DFT results

* Sr2(AsO4)Cl (Pbcm): a search for surface states (r²SCAN) calculated energy range of the band gap covered by surface states 0.09 eV, calculated in-gap extent of occupied surface states above the bulk VBM 0.09 eV, calculated band gap narrowing due to unoccupied surface states 0.00 eV